Computed values

PET-MAD-S 1.6 (machine-learned potential) predicts that Sr$_{2}$Au$_{4}$ZnAgAl$_{4}$ in C2/m has a unit-cell volume of 501.3 Å³ and a number of formula units Z of 2. GGA-PBEsol predicts that YZnAl$_{4}$ in F$\bar{4}$3m has a unit-cell volume of 451.8 Å³, a number of atoms in the cell of 24 and a volume per atom of 18.82 Å³.